ZrNiTeO6 [P-31c, no. 163] | r2SCAN+U | S_vib(50 K) 11.7 J/(mol K) | S_vib(100 K) 40.5 J/(mol K) | S_vib(200 K) 106.2 J/(mol K) | S_vib(298 K) 165.6 J/(mol K) | S_vib(600 K) 297.9 J/(mol K) | S_vib(1000 K) 406.8 J/(mol K)
CuNi3 [Pmmn, no. 59] | DFT (r2SCAN) | E_hull 67 meV/atom | crystal binding energy relative to isolated atoms 4.40 eV/atom | DOS at EF 0.86 per eV per atom | bare Sommerfeld coefficient 8.16 mJ/(mol K²) | ρ_calc 9.27 g/cm³
La2Au4AlSi3 [P-4m2] | DFT (r2SCAN) | E_hull 10 meV/atom | crystal binding energy relative to isolated atoms 4.65 eV/atom | DOS at EF 0.31 per eV per atom | bare Sommerfeld coefficient 7.4 mJ/(mol K²) | ρ_calc 9.86 g/cm³ | energy of formation including the spin-orbit interaction -0.770 eV/atom
Ta2NbC2 [R-3m, no. 166] | PBEsol+DMFT | Sommerfeld coefficient 3.600 mJ/(mol K²)
Ti6O [Cmmm], (010) surface, 8.1 Å film | PBEsol+DMFT | Sommerfeld coefficient 37.905 mJ/(mol K²)
CuRhSe4 [P2/m, no. 10], (100) slab, 9.6 Å film | PBEsol+DMFT | Sommerfeld coefficient 6.888 mJ/(mol K²)
Fe3CrTa4 [I4/mmm, no. 139] | PBEsol+DMFT | Sommerfeld coefficient 42.192 mJ/(mol K²)
RhCeSb [Pnma, no. 62] | DFT (r2SCAN) | E_hull 0.0 meV/atom | crystal binding energy relative to isolated atoms 5.07 eV/atom | DOS at EF 0.98 per eV per atom | bare Sommerfeld coefficient 6.93 mJ/(mol K²) | ρ_calc 8.95 g/cm³